DFT results

[optPBE-vdW] Ba₂Cu₃O₅ (Cmmm), (100) surface, film 4.0 angstroms in thickness (remark: doubtful: it includes the strain energy of another functional's geometry): surface energy = 0.78 J/m2
[r2SCAN] Na₂CaP₂O₇ (disodium calcium diphosphate) (P-1), (001) surface, NaO termination above O: surface energy = 0.53 J/m2
[PBEsol] Rb₂TeCl₆ (rubidium hexachlorotellurate(IV)) (I4/m), (101) surface, film 5.9 angstroms in thickness: surface energy = 0.06 J/m2
[r2SCAN] Fe₃GaAl (R-3m), (10-11) surface: surface energy = 1.80 J/m2
[r2SCAN] Al₅B₃C₆ (Cm), (130) surface (remark: may be polar): surface energy = 1.40 J/m2
[r2SCAN+U+rVV10] Na3MoO4 (Pmn21), (010) surface: surface energy = 0.40 J/m2
[r2SCAN+rVV10] NaPb₁₂WS₁₄ (R-3), (2-1-13) surface: surface energy = 0.44 J/m2
[LDA] Ti₂N₂O (Cmc2₁), (010) surface, film 6.0 angstroms in thickness (remark: doubtful: it includes the strain energy of another functional's geometry): surface energy = 1.56 J/m2
[r2SCAN+rVV10] Cs₃K (P6₃/mmc), (20-21) surface: surface energy = 0.10 J/m2
[r2SCAN] KFeS₂ (potassium iron disulfide) (C2/c), (10-1) surface: surface energy = 0.42 J/m2
[r2SCAN] Hf5MoRu4 (P4/mmm), (110) surface, 9.1 Å film: surface energy = 2.54 J/m2
[r2SCAN] PrBO3 (Pnma), (112) surface: surface energy = 0.97 J/m2
[GAM] Ca₄BiTe₂Br (I4/mmm), (100) surface, film 15.7 angstroms in thickness (remark: doubtful: it includes the strain energy of another functional's geometry): surface energy = 0.24 J/m2
[r2SCAN] ScMn₂Ga₅ (I4/mmm), (101) surface, half a layer of Ga termination above Ga and Mn: surface energy = 1.21 J/m2
[r2SCAN] SnGe₃O₈ (P3₂21), (0001) surface: surface energy = 1.13 J/m2
[r2SCAN] PaSc₃Ir₄Sb₄ (P-43m), (110) surface: surface energy = 1.26 J/m2